Simulation summary

| formula | space group | method | result |
|---|---|---|---|
| FeNi2Te2 | P2_1/m | r2SCAN | volume of the conventional unit cell (10 atoms) 181.5 Å³ |
| tetragonal barium peroxide | I4/mmm | PBEsol | volume of the conventional unit cell 97.76 Å³; number of formula units Z 2 |
| ScLi2CsBr6 | R-3 | LDA | volume of the conventional unit cell (hexagonal axes) 934.0 Å³; number of formula units Z 3 |
| K5Sr2As3 | I4/mmm | PBEsol | volume of the conventional unit cell (Z = 2) 694.4 Å³ |
| AuSi | P6_3/mmc | PET-OMat-S (machine-learned potential) | volume of the conventional unit cell 73.76 Å³; number of formula units Z 2 |
| InScN2 | R-3m | PET-MAD-S 1.6 (machine-learned potential) | volume of the conventional unit cell (hexagonal axes) 142.8 Å³; number of formula units Z 3 |
| CaC4O4 | I41/amd | r2SCAN | volume of the conventional unit cell 488.7 Å³; number of formula units Z 4 |
| CaCsAt3 | P6_3/mmc | AM05+SOC | volume of the conventional unit cell (10 atoms) 513.5 Å³ |
| AlScInYN4 | P2/m | r2SCAN | volume of the conventional unit cell (Z = 1) 93.74 Å³ |
| L12 PdAu3 | Pm-3m | PET-OMat (a learned potential that was trained on PBE), at its own relaxed structure and not DFT's | volume of the conventional unit cell 68.80 Å³; number of atoms in the cell 4 |
| Zr2HfC2 | P-3m1 | r2SCAN | volume of the conventional unit cell 77.25 Å³; number of formula units Z 1; volume per atom 15.45 Å³ |
| V2CoP2 | Pnnm | PBE | volume of the conventional unit cell 247.8 Å³; number of formula units Z 4 |
| rock-salt CaO | Fm-3m | r2SCAN+D3(BJ) | volume of the conventional unit cell 109.6 Å³; number of atoms in the cell 8 |
| Ca2AuMg | P4/mmm | LDA | volume of the conventional unit cell (Z = 1) 96.15 Å³; volume per atom 24.04 Å³ |
| ReW7Zr24N48 | Cm | r2SCAN | volume of the conventional unit cell 1998 Å³; number of atoms in the cell 160; volume per atom 12.49 Å³ |
| SnGeO4 | I-4m2 | r2SCAN | volume of the conventional unit cell 143.9 Å³; number of formula units Z 2; volume per atom 11.99 Å³ |